Task: estimate the PBE result for Na<sub>2</sub>CdPb (#216).
Answer: conventional cell volume 425.0 Å³, number of atoms in the cell 16 and volume per atom 26.56 Å³

Q: What does PBEsol give for rhenium ditelluride (#205)?
A: The conventional cell volume (12 atoms) is 269.8 Å³.

Q: What does r2SCAN+SOC give for Ta<sub>3</sub>Mo (#51)?
A: The conventional cell volume is 138.7 Å³, the number of atoms in the cell is 8 and the volume per atom is 17.34 Å³.

Q: What does r2SCAN give for TiVZn<sub>6</sub> (#123)?
A: The conventional cell volume is 112.3 Å³, the number of atoms in the cell is 8 and the volume per atom is 14.03 Å³.

Q: What does r2SCAN give for Zr<sub>3</sub>Ni (#223)?
A: The conventional cell volume (8 atoms) is 155.9 Å³.

Task: estimate the r2SCAN result for PdHg (#198).
Answer: conventional cell volume 144.9 Å³ and number of atoms in the cell 8

Task: estimate the r2SCAN result for Fe<sub>8</sub>N (#139).
Answer: conventional cell volume (18 atoms) 202.0 Å³

Task: estimate the r2SCAN result for triberyllium diphosphide (#206).
Answer: conventional cell volume 1060 Å³ and number of formula units Z 16